DFT results

1. β-Al0.5In0.25Ga1.25O3/β-Al0.75In0.25GaO3 on β-Ga2O3(−201): a dielectric-dependent hybrid+SOC (remark: this method failed a lab check: barrier for holes) hole barrier from the first layer into the second 0.103 eV
2. junction between Ge and ZnTe₀.₀₆₂₅Se₀.₉₃₇₅, strained to Ge (110): HSE06+SOC hole barrier from the first layer into the second 1.39 eV, theoretical first layer's gap 0.716 eV, theoretical second layer's gap 2.19 eV
3. junction between KTaO₃ and Ag₀.₅K₀.₅TaO₃, strained to La₀.₅Y₀.₅Ga₀.₇₅In₀.₂₅O₃ (001): a dielectric-dependent hybrid+SOC hole barrier from the first layer into the second -0.462 eV, theoretical first layer's gap 3.856 eV, theoretical second layer's gap 3.483 eV
4. junction between β-In0.5Al1.5O3 and β-Ga1.25Al0.75O3, strained to β-In0.5Al1.5O3 (2̄01): a dielectric-dependent hybrid+SOC (remark: this method failed a lab check: barrier for holes) hole barrier from the first layer into the second 0.008 eV
5. junction between In₀.₁₈₇₅Al₀.₅Ga₀.₃₁₂₅P₀.₃₁₂₅Sb₀.₆₈₇₅ and Cd₀.₅Hg₀.₅S, strained to InP (110): HSE06+SOC hole barrier from the first layer into the second 1.296 eV, theoretical first layer's gap 1.123 eV, theoretical second layer's gap 1.161 eV
6. junction between SrTi₀.₅Sn₀.₅O₃ and YGaO₃, strained to SrTiO₃ (001): a dielectric-dependent hybrid+SOC hole barrier from the first layer into the second -0.229 eV, theoretical first layer's gap 5.305 eV, theoretical second layer's gap 5.972 eV
7. β-Al1.5Ga0.5O3/β-Al0.75Ga1.25O3 on β-Al0.25Ga1.75O3(010): a dielectric-dependent hybrid+SOC (remark: this method failed a lab check: barrier for holes) hole barrier from the first layer into the second -0.149 eV
8. junction between β-Al₀.₂₅In₀.₂₅Ga₁.₅O₃ and β-Al₀.₇₅In₀.₅Ga₀.₇₅O₃, strained to β-Al₀.₇₅In₀.₅Ga₀.₇₅O₃ (001): a dielectric-dependent hybrid+SOC (remark: this method failed a lab check: barrier for holes) hole barrier from the first layer into the second -0.00907 eV
9. junction between BaTiO₃ and K₀.₅Ag₀.₅Ta₀.₂₅Nb₀.₇₅O₃, strained to BaTiO₃ (001): a dielectric-dependent hybrid+SOC hole barrier from the first layer into the second -0.032 eV, theoretical first layer's gap 3.187 eV, theoretical second layer's gap 2.794 eV
10. junction between β-Al₁.₂₅In₀.₂₅Ga₀.₅O₃ and β-Al₀.₅In₀.₂₅Ga₁.₂₅O₃, strained to β-Al₁.₂₅In₀.₂₅Ga₀.₅O₃ (010): a dielectric-dependent hybrid+SOC (remark: this method failed a lab check: barrier for holes) hole barrier from the first layer into the second -0.272 eV
11. junction between Ga₀.₄₃₇₅Al₀.₅₆₂₅N and Ga₀.₃₁₂₅Al₀.₆₈₇₅N, strained to GaN (0001): HSE06+SOC (remark: this method failed a lab check: barrier for holes) hole barrier from the first layer into the second 0.039 eV
12. junction between Ga₀.₈₁₂₅Al₀.₁₈₇₅N and Ga₀.₅Al₀.₅N, strained to GaN (0001): HSE06+SOC (remark: this method failed a lab check: barrier for holes) hole barrier from the first layer into the second 0.186 eV
13. SrSn0.25Ti0.75O3/AgNb0.25Sb0.75O3 on AgTaO3(001): a dielectric-dependent hybrid+SOC hole barrier from the first layer into the second -0.480 eV, theoretical first layer's gap 3.770 eV, theoretical second layer's gap 2.214 eV
14. junction between Ga₀.₃₇₅Al₀.₆₂₅N and AlN, strained to AlN (101̄0): HSE06+SOC (remark: this method failed a lab check: barrier for holes) hole barrier from the first layer into the second 0.378 eV
15. junction between Pb₀.₅Ba₀.₅TiO₃ and SrTiO₃, strained to SrTiO₃ (001): a dielectric-dependent hybrid+SOC hole barrier from the first layer into the second 0.791 eV, theoretical first layer's gap 2.465 eV, theoretical second layer's gap 3.447 eV
16. junction between β-Ga1.75Al0.25O3 and β-Ga0.5Al1.5O3, strained to β-Ga1.75Al0.25O3 (010): a dielectric-dependent hybrid+SOC (remark: this method failed a lab check: barrier for holes) hole barrier from the first layer into the second 0.178 eV
17. junction between Zn₀.₇₅Cd₀.₂₅O and ZnO, strained to ZnO (0001): HSE06+SOC (remark: this method failed a lab check: barrier for holes) hole barrier from the first layer into the second 0.061 eV
18. junction between Ga₀.₆₈₇₅Al₀.₃₁₂₅N and In₀.₁₈₇₅Al₀.₆₈₇₅Ga₀.₁₂₅N, strained to ZnO (0001): HSE06+SOC (remark: this method failed a lab check: barrier for holes) hole barrier from the first layer into the second 0.164 eV
19. BaTiO3/La0.5Bi0.5ScO3 on La0.5Bi0.5ScO3(001): a dielectric-dependent hybrid+SOC hole barrier from the first layer into the second -0.598 eV, theoretical first layer's gap 3.119 eV, theoretical second layer's gap 3.841 eV
20. junction between AlAs and Al₀.₄₃₇₅In₀.₅₆₂₅P, strained to AlP₀.₆₈₇₅Sb₀.₃₁₂₅ (001): HSE06+SOC hole barrier from the first layer into the second 0.161 eV, theoretical first layer's gap 1.966 eV, theoretical second layer's gap 2.191 eV
21. junction between AgNbO₃ and NaSbO₃, strained to LSAT (001): a dielectric-dependent hybrid+SOC hole barrier from the first layer into the second 1.85 eV, theoretical first layer's gap 2.04 eV, theoretical second layer's gap 3.63 eV
22. junction between In₀.₄₃₇₅Al₀.₅₆₂₅As₀.₅P₀.₅ and InP, strained to In₀.₃₇₅Ga₀.₆₂₅As (001): HSE06+SOC hole barrier from the first layer into the second -0.053 eV, theoretical first layer's gap 1.868 eV, theoretical second layer's gap 1.403 eV
23. junction between SrHfO₃ and LaScO₃, strained to BaZr₀.₅Ti₀.₅O₃ (001): a dielectric-dependent hybrid+SOC hole barrier from the first layer into the second -0.526 eV, theoretical first layer's gap 6.438 eV, theoretical second layer's gap 6.109 eV
24. junction between β-In0.5Al1.5O3 and β-Ga2O3, strained to β-In0.5Al1.5O3 (001): a dielectric-dependent hybrid+SOC (remark: this method failed a lab check: barrier for holes) hole barrier from the first layer into the second -0.256 eV
25. In0.25Ga0.75P/In0.4375Al0.5Ga0.0625P on In0.25Ga0.75P(001): HSE06+SOC hole barrier from the first layer into the second 0.220 eV, theoretical first layer's gap 2.181 eV, theoretical second layer's gap 2.140 eV
26. β-Al0.5In0.5GaO3/β-In0.5Ga1.5O3 on β-In0.25Ga1.75O3(010): a dielectric-dependent hybrid+SOC (remark: this method failed a lab check: barrier for holes) hole barrier from the first layer into the second 0.136 eV
27. junction between BaTi0.25Hf0.75O3 and LaIn0.75Sc0.25O3, strained to LaIn0.75Sc0.25O3 (001): a dielectric-dependent hybrid+SOC hole barrier from the first layer into the second -0.148 eV, theoretical first layer's gap 4.447 eV, theoretical second layer's gap 5.433 eV
28. junction between Al₀.₂₅In₀.₇₅P and ZnSe, strained to Ge (110): HSE06+SOC hole barrier from the first layer into the second 0.480 eV, theoretical first layer's gap 1.922 eV, theoretical second layer's gap 2.319 eV
29. junction between In₀.₂₅Ga₀.₇₅P₀.₄₃₇₅Sb₀.₅₆₂₅ and InP, strained to InP (001): HSE06+SOC hole barrier from the first layer into the second 0.786 eV, theoretical first layer's gap 0.853 eV, theoretical second layer's gap 1.384 eV
30. junction between YGaO₃ and Pb₀.₅Ca₀.₅TiO₃, strained to YGaO₃ (001): a dielectric-dependent hybrid+SOC hole barrier from the first layer into the second -1.98 eV, theoretical first layer's gap 6.49 eV, theoretical second layer's gap 2.07 eV
31. junction between BiScO₃ and CaSnO₃, strained to Sr₀.₅Pb₀.₅TiO₃ (001): a dielectric-dependent hybrid+SOC hole barrier from the first layer into the second 1.70 eV, theoretical first layer's gap 3.62 eV, theoretical second layer's gap 5.13 eV
32. In0.1875Ga0.8125P/Ge on Ge(110): HSE06+SOC hole barrier from the first layer into the second -0.930 eV, theoretical first layer's gap 1.915 eV, theoretical second layer's gap 0.716 eV